## orthorhombic AgMgVO4 (space group No. 63)
the Bethe-Salpeter equation (on r2SCAN's bands) results
E_b^BSE (lowest singlet exciton): 1.079 eV
energy offset ΔE of the lowest optically bright exciton from the lowest singlet state: 165 meV
total oscillator strength density of the lowest-lying bright exciton: 0.20 per nm³
oscillator strength of the first bright exciton along its strongest polarization direction: 0.6 per nm³
singlet–triplet exchange splitting of the lowest exciton: 74.1 meV

## rhombohedral SrHfZrSnO6 (space group No. 146)
the Bethe-Salpeter equation (on r2SCAN's bands) results
E_b^BSE (lowest singlet exciton): 0.414 eV
energy offset ΔE of the lowest optically bright exciton from the lowest singlet state: 0.000 meV
total oscillator strength density of the lowest-lying bright exciton: 0.67 per nm³
oscillator strength of the first bright exciton along its strongest polarization direction: 1.0 per nm³
singlet–triplet exchange splitting of the lowest exciton: 317.6 meV